First-principles data

HSE run on zincochromite (zinc chromite), geometry optimized at the r²SCAN-D4 level (remark: on the structure from r²SCAN+D4, of the electrons alone, at long wavelengths) finished: refractive index = 2.09, birefringence = 0.000
PBE0 run on calcite-type ferrous carbonate (remark: of the electrons alone, at long wavelengths) finished: refractive index = 1.78, birefringence = 0.217 [lab value: refractive index 1.789 (calcite type, geometric mean of ordinary (twice) and extraordinary indices), size of the birefringence 0.24 (siderite, at 589 nm)]
r²SCAN0, of the electrons alone, at long wavelengths run on Al9Si2O16(BO3) (Pmn21) finished: refractive index = 1.595, birefringence = 0.019